Task: estimate the PBEsol result for barium disilicide in P6/mmm, #191.
Answer: unit-cell volume (Z = 1) 72.43 Å³

Task: estimate the r2SCAN result for NiPtSi in P-62m, #189.
Answer: unit-cell volume (9 atoms) 113.3 Å³

Q: What does revPBE+D3 give for CeNi2Al3 in P6/mmm, #191?
A: The unit-cell volume (6 atoms) is 93.24 Å³.

Q: What does PBE give for indium sulphide in R-3, #148?
A: The unit-cell volume (hexagonal axes, Z = 6) is 716.8 Å³.

Task: estimate the r2SCAN result for Mg2Pt3Zn4 in C2/m, #12.
Answer: unit-cell volume 266.0 Å³ and number of atoms in the cell 18

Task: estimate the r2SCAN result for MnInAlS4 in Imma, #74.
Answer: unit-cell volume (28 atoms) 569.2 Å³ and volume per atom 20.33 Å³

Q: What does LDA give for Cu2CdSiO4 in C2/m, #12?
A: The unit-cell volume is 181.1 Å³ and the number of atoms in the cell is 16.

Task: estimate the HSE06+D3 result for chalcopyrite CdSiAs2 in I-42d.
Answer: unit-cell volume (16 atoms) 367.8 Å³

Q: What does r²SCAN+rVV10 give for CsPd2AuS4 in C2/m?
A: The unit-cell volume (Z = 2) is 425.8 Å³ and the volume per atom is 26.61 Å³.

Task: estimate the OFR2 result for VAu3 in Pm-3m.
Answer: unit-cell volume 66.87 Å³ and number of atoms in the cell 4

Q: What does r2SCAN give for Cd3SSeTe in P3m1, #156?
A: The unit-cell volume (Z = 2) is 355.8 Å³ and the volume per atom is 29.65 Å³.

Q: What does r2SCAN give for Cs2InGaF6 in Fm-3m, #225?
A: The unit-cell volume is 757.6 Å³ and the number of atoms in the cell is 40.

Q: What does r2SCAN give for SnPbSeTe in Pmm2, #25?
A: The unit-cell volume (Z = 1) is 128.7 Å³.

Task: estimate the AM05 result for lead diselenide in I4/mcm, #140.
Answer: unit-cell volume (12 atoms) 317.5 Å³ and volume per atom 26.46 Å³

Q: What does GFN1-xTB (tight binding) give for Pt7Li in Fm-3m?
A: The unit-cell volume is 500.3 Å³ and the number of formula units Z is 4.

Q: What does r2SCAN give for magnesium peroxide in Immm, #71?
A: The unit-cell volume is 56.54 Å³, the number of formula units Z is 2 and the volume per atom is 9.423 Å³.

Q: What does r2SCAN give for TiMoN in R3m, #160?
A: The unit-cell volume (hexagonal axes, 9 atoms) is 109.2 Å³.

Task: estimate the MACE-MPA-0 (machine-learned potential) result for TiMoAl6 in P4/mmm.
Answer: unit-cell volume 120.0 Å³, number of atoms in the cell 8 and volume per atom 14.99 Å³

Task: estimate the PBEsol result for ilmenite NaSbO3 in R-3.
Answer: unit-cell volume (hexagonal axes) 394.9 Å³ and number of formula units Z 6

Q: What does r2SCAN give for Pd4Au4Ge in I4/mmm, #139?
A: The unit-cell volume is 292.1 Å³ and the number of atoms in the cell is 18.

Task: estimate the r2SCAN result for KAgNb2O6 in R3m, #160.
Answer: unit-cell volume (hexagonal axes) 383.4 Å³ and number of formula units Z 3

Q: What does PBE give for ZrAlMo4N6 in P-3m1, #164?
A: The unit-cell volume (12 atoms) is 123.0 Å³ and the volume per atom is 10.25 Å³.

Task: estimate the r²SCAN+U result for Sr2SnVO6 in P21/c, #14.
Answer: unit-cell volume 248.0 Å³ and number of formula units Z 2

Q: What does r²SCAN+rVV10 give for C19H15N3OS in P21, #4?
A: The unit-cell volume is 793.3 Å³ and the number of formula units Z is 2.